Simulation summary

| Formula | Space group | Case | Theory | Result |
|---|---|---|---|---|
| CuBO$_{4}$H$_{4}$Cl | P4/n | (102) surface, top layer Cl (out of Cu$_{2}$O$_{2}$H$_{2}$Cl$_{2}$), then H (out of OH), O (out of BO), a half-occupied layer of H, a half-occupied layer of H, O, B (out of BO), O (out of OH), Cu$_{2}$O$_{2}$H$_{2}$Cl (out of Cu$_{2}$O$_{2}$H$_{2}$Cl$_{2}$) and OH, from the bulk band edges | r2SCAN | E$_{vac}$ − E$_{VBM}$ 7.45 eV |
| Al$_{2}$YB$_{28}$ | P1 | - | HSE06 | calculated energy gap including spin-orbit interaction 0.40 eV |